[DFT-r2SCAN] Ca2 Ga1 Ge1 N1 in P21/m, no. 11: incompressibility = 61 GPa